formula, symmetry, case, theory, remark, result
MgTaAu2, "I4/mmm, No. 139", -, DFT (PBEsol), -, bulk modulus K 158 GPa
AgBi4F13, "I-4, No. 82", bismuth self-interstitial, r2SCAN with HSE06 band edges, further charges may be stable, "ZPL for capture of a valence-band hole (initial charge state +2) 3.05 eV; relaxation energy E_rel (hole capture, initial charge +2) 1.36 eV; ⟨ħω⟩ (h⁺ capture, initial q = +2) 35 meV; lower limit of the Huang-Rhys parameter for hole capture at q = +2 39.0; luminescence peak if a centre of charge +2 captures a hole radiatively 1.70 eV"
Fe2Ir6Zn, "P42/mnm, No. 136", -, r2SCAN meta-GGA, -, magnitude of the spin contribution to the iron magnetic moment in the presence of SOC 3.14 Bohr magnetons; total spin magnetic moment with spin-orbit coupling 6.37 μB per formula unit
amorphous Ge36Sb18Se25.3Te20.7, -, -, a learned potential, -, density ρ 5.218 g/cm^3; atomic density (N) 33.266 atoms/nm³; MCN 3.067
Y2NiMg, "P4/mmm, No. 123", -, r2SCAN meta-GGA, -, formation energy from the elements -0.2 eV atom⁻¹
Fe2Co3Sn, "P-3m1, No. 164", using the Fe2Co3Ge cell parameters, PBEsol+DMFT, -, largest screened d-shell local moment in the paramagnetic phase 2.491 Bohr magnetons; highest instantaneous on-site magnetic moment of the d electrons 2.712 Bohr magnetons
Ba3Sr4O7, "Immm, No. 71", holes, r2SCAN + SOC, -, Seebeck coefficient S at T = 600 K and doping concentration 1e+18 cm⁻³ 760 uV/K; Seebeck coefficient S at T = 600 K and doping concentration 1e+19 cm⁻³ 562 uV/K; Seebeck coefficient S at T = 600 K and doping concentration 1e+20 cm⁻³ 368 uV/K; Seebeck coefficient S at T = 600 K and doping concentration 1e+21 cm⁻³ 196 uV/K
KBaLaF6, "P-6, No. 174", -, r2SCAN meta-GGA, -, calculated lowest direct bandgap 7.28 eV
Sc4SeS5, "C2/m, No. 12", at a temperature of 300 K, r2SCAN meta-GGA, -, lattice component of thermal conductivity (κl) 5.2 W/(m K); lattice thermal conductivity κ_pure of isotopically pure material 5.3 W/(m K); lattice thermal conductivity at a grain size of 100 nm 3.6 W/(m K); phonon thermal diffusivity 3.1 mm²/s; constant-volume heat capacity 1.70 MJ/(m³ K); anharmonic phonon line width in % of frequency (heat-capacity-weighted average) 1.4
In (101)/Ni2Si (210) (Co2Si structure) stack, -, -, r2SCAN+rVV10, -, "separation work 1.99 J m-2; min(W_sep, 2γ_metal) 1.03 J m-2; θc 0 °; interfacial separation 1.93 Å"
Ag5AlF8, C2/m, -, HSE06 hybrid DFT, -, calculated direct band gap 2.406 eV
Zr3Sn2Se8, "C2/m, No. 12", hydrogen interstitial defect, DD-RSH-CAM, -, (+/0) donor level above the valence band 0.85 eV; (+/0) donor level below the conduction band 0.00 eV